Computed values

1. rock-salt BaS (Fm-3m): vdW-DF-cx E_form -2.23 eV atom⁻¹ [measured: formation enthalpy -460 kJ/mol (298 K)]
2. SrCa2C3S (P21/m), no spin: r2SCAN meta-GGA E_form -0.80 eV atom⁻¹
3. CaPd8Al4 (I4/mmm, #139): GGA-PBE E_form -0.76 eV atom⁻¹
4. Co6Pt (R-3): r2SCAN meta-GGA E_form -0.01 eV atom⁻¹
5. ZnBe4Se5 (R3m, #160): r2SCAN meta-GGA E_form -0.89 eV atom⁻¹
6. TaSiGe2 (R-3m, #166): PET-MAD-S 1.6 (machine-learned potential) (remark: doubtful: it relaxed to a cell whose proportions differ from the given one's by over 8%) E_form 0.31 eV atom⁻¹
7. Sc5Zr3In4N4 (P3m1, #156): r2SCAN meta-GGA E_form -1.31 eV atom⁻¹
8. AlB2-type VB2: r2SCAN+rVV10 E_form -0.79 eV atom⁻¹ [measured: formation enthalpy -203.9 kJ/mol (hexagonal)]
9. CaDyReH6 (F-43m, #216): r2SCAN meta-GGA E_form -0.65 eV atom⁻¹
10. KMgGeSe3 (Cm, #8): GGA-PBE E_form -0.90 eV atom⁻¹
11. TlAuBr4 (C2/m, #12): r2SCAN+rVV10 E_form -0.47 eV atom⁻¹
12. Er2NiBi2 (R3m): r2SCAN meta-GGA E_form -0.85 eV atom⁻¹
13. BaAgP7 (P2_1/m, #11): r2SCAN+rVV10 E_form -0.34 eV atom⁻¹
14. CaIn6Sn (Fm-3m, #225): r2SCAN meta-GGA E_form -0.16 eV atom⁻¹
15. LaCeTeF4 (P63mc): r2SCAN+U E_form -3.89 eV atom⁻¹
16. H3BO3 (P-1, #2): r2SCAN+D4 E_form -1.62 eV atom⁻¹ [measured: H3BO3 (sassolite, P-1): formation enthalpy -1094 kJ/mol (298 K)]
17. BaCu2P4 (Fddd, #70): r2SCAN meta-GGA E_form -0.58 eV atom⁻¹
18. La3Bi (Pm-3m, #221): GGA-PBE E_form -0.52 eV atom⁻¹
19. Mn2FeNi (P4/mmm, #123): r2SCAN meta-GGA E_form -0.06 eV atom⁻¹
20. LiScAgSi2 (I-4m2, #119): r2SCAN meta-GGA E_form -0.41 eV atom⁻¹
21. Y2MgO4 (Fd-3m): r2SCAN meta-GGA E_form -3.43 eV atom⁻¹
22. BaAuPb3 (P4/nmm, #129): r2SCAN meta-GGA E_form -0.45 eV atom⁻¹
23. TaO2I (Cmcm): vdW-DF-cx E_form -2.20 eV atom⁻¹
24. KTeO2F (Cm, #8): r2SCAN meta-GGA E_form -1.71 eV atom⁻¹